Calculated properties

With GGA-PBE, we obtain for zinc-blende CdSe (F-43m) a unit cell volume of 239.0 Å³ and a number of atoms in the cell of 8.

With r²SCAN, we obtain for Pb3Mg4TiO12 (R3) a unit-cell volume (hexagonal axes) of 694.2 Å³ and a number of atoms in the cell of 60.